We ran r²SCAN+rVV10 on HgSb2I6 (P-31m) and found that its antimony electric field gradient (Vzz) is 0.66 ×10²¹ V/m², its ηQ(Sb) is 0.04, its magnitude of the Sb quadrupole coupling constant is 8.64 MHz, its highest Sb NQR frequency is 2.59 MHz, its iodine electric field gradient (Vzz) is -45.0 ×10²¹ V/m² and its ηQ(I) is 0.14. When BaZnNiF7 (P2_1/c) is calculated with r²SCAN+U, the fully spin-polarised energy range at the top of the valence band is 0.13 eV and the absolute difference between majority- and minority-spin CBM energies is 1.58 eV. When YSc2InC (P4/mmm) is calculated with r2SCAN, the wavelength of the dip in R(λ) is 400 nm and the reflectance at the local minimum of the reflection spectrum is 43 %. When In on Si's site in Fe3Al2Si3 (P-1) (site 2i at 0.46 0.59 0.65) is calculated with r²SCAN with HSE06 band edges (remark: further charges may be stable), the number of unpaired electrons (q = -1) is 0.00 and the number of unpaired electrons (q = -2) is 1.